Computed values

Task: estimate the PBEsol result for tetragonal cobalt iridium palladium silicide (Co2IrPd2Si5) in P4mm.
Answer: volume of the unit cell (Z = 1) 123.2 Å³ and volume per atom 12.32 Å³

Q: What does PBEsol give for In2Se2S in Cc?
A: The unit cell volume is 556.4 Å³ and the number of formula units Z is 4.